Calculated properties

AgCu<sub>8</sub>Ca<sub>3</sub> (space group No. 160); r2SCAN; modulus of rigidity 25.5 GPa; Young's modulus (Y) 69.2 GPa; ν 0.36; mass density 6.37 g/cm3; bulk modulus −V(∂P/∂V) 81.9 GPa; elastic anisotropy (universal index) 0.04